{"formula": "Cs₂AgVSe₄", "sg": "Fddd", "xc": "DFT-HSE06", "computed electronic band gap [eV]": 2.07}